{"compound": "CsIn₂ZrCl₈", "space_group": "P1̄", "method": "r²SCAN+rVV10", "energy above hull [meV/atom]": 74, "cohesive energy [eV/atom]": 3.67, "states at Fermi level [per eV per atom]": 0.25, "unenhanced Sommerfeld coefficient [mJ/(mol K²)]": 7.1, "density [g/cm³]": 3.33}